Simulation summary

r²SCAN+rVV10 gives NaGeAsS4 in Cmcm a distance to the convex hull of 116 meV per atom, a cohesive energy Ec of 3.41 eV atom⁻¹ and a theoretical density of 2.98 g/cc.